HSE06 hybrid DFT predicts that Ba₂Sc₂O₅ in Pbam has a theoretical band gap of 4.2 eV.

HSE06 hybrid DFT gives Fr2MoOF5 in I4mm a theoretical band gap of 3.3 eV.